DFT results

Crystal  Space group  Method  Remark  Result
Mo1 N6 Nb2 Ta2 V1  P-6, No. 174  LDA  -  conventional cell volume (Z = 1) 127.8 Å³
Au5Cu4Bi  P3m1  HSE06  -  conventional cell volume (10 atoms) 175.8 Å³
As2 Pd6 Zn1  C2/m, No. 12  r2SCAN  -  conventional cell volume 271.4 Å³; number of atoms in the cell 18
Al3 Ni1 Ru2  P4/mmm, No. 123  LDA  -  unit cell volume (6 atoms) 74.89 Å³
Ga1 Lu1 O3  P63/mmc, No. 194  rSCAN  -  unit cell volume 120.4 Å³; number of formula units Z 2
Ba1 Cu1 O1 S1  Pmmm, No. 47  HSE06  -  unit cell volume (Z = 1) 80.68 Å³
Mg7 N16 Ti9  P-42m, No. 111  r2SCAN  -  cell volume V 308.2 Å³; number of formula units Z 1
RbPdH4  P4/mmm  r2SCAN+rVV10  -  cell volume V 69.54 Å³; number of atoms in the cell 6
cementite (iron carbide)  -  rev-vdW-DF2  -  unit-cell volume (16 atoms) 148.2 Å³; volume per atom 9.260 Å³
In4 Sr3  Immm, No. 71  PBEsol  doubtful: it relaxed to a cell whose proportions differ from the given one's by over 8%  unit cell volume (Z = 2) 440.9 Å³; volume per atom 31.49 Å³
Al1 Ga1 Sb2  Cm, No. 8  PBE+D3(BJ)  -  unit cell volume 233.0 Å³; number of formula units Z 2
Ag3 Ru4 W1  I4/mmm, No. 139  PBEsol  -  unit cell volume 236.6 Å³; number of atoms in the cell 16